Simulation summary

| Compound | Space group | Method | Result |
|---|---|---|---|
| hexagonal CuLa₃S₇Sn | P6₃, No. 173 | r2SCAN | volume of the conventional unit cell (24 atoms) 567.8 Å³ |
| tetragonal Ge₃Ir₄La₂Zn | P4̄m2, No. 115 | r2SCAN | volume of the conventional unit cell (Z = 1) 186.2 Å³ |
| monoclinic CaNO₄Y | Cm, No. 8 | HSE06 | volume of the conventional unit cell (Z = 2) 194.9 Å³ |
| monoclinic BCa₂Co₂Si | C2/m, No. 12 | N12 | volume of the conventional unit cell 205.8 Å³; number of atoms in the cell 12; volume per atom 17.15 Å³ |